| formula | symmetry | case | method | remark | result |
|---|---|---|---|---|---|
| Ta₃Pt₅Sb₅ | #5 | - | r²SCAN | - | heat of formation -0.52 eV atom⁻¹ |
| ScMo2AlC2 | P63/mmc | - | r²SCAN | - | ε′(633 nm) 4.3; imaginary dielectric function ε_2(633 nm) 15 |
| Tb₃ONSe₂ | #12 | O-site vacancy | r²SCAN with HSE06 band edges | further charges may be stable | number of unpaired electrons (q = +2) 0.00; number of unpaired electrons (q = +1) 1; number of unpaired electrons (q = 0) 0.00 |
| 2H-NbS₂ | - | Ge-on-S substitution, 1 out of 16 | HSE | - | electronic DOS in a window of about ±0.4 eV centered on the Fermi energy 0.406 states/eV per atom |
| Y₃PN₅ | #140 | - | r²SCAN | - | N(E_F) 0.41 per eV per atom |
| Co₆GeSi | #123 | - | r²SCAN | - | worst-axis ρ_0λ 12.0 ×10⁻¹⁶ Ω m²; spin polarization P of the electric current 91 % |
| Ca₂SnTe₃ | #71 | +2% strain along [010], no Poisson relaxation | HISS+SOC | - | theoretical E_g 1.57 eV |
| BaSr₃Co₂Pd₂N₂ | #69 | biaxial ε_∥ = +0.5%, (010) plane | HSE | - | electronic DOS in a window of about ±0.2 eV centered on the Fermi energy 0.315 states/eV per atom; E_strain 0.630 meV/atom; ⟨σ_∥⟩ (tension positive) 0.975 GPa |